Crystal; Space group; Method; Bulk modulus B_0 [GPa]
CaZnF4; Cmc21; r2SCAN meta-GGA; 75